{"formula": "LaI2Cl", "sg": "Cmcm", "case": "compare: mixture", "xc": "LDA against the same mixture", "energy in LDA above the mixture of its competing phases [meV per atom]": 19}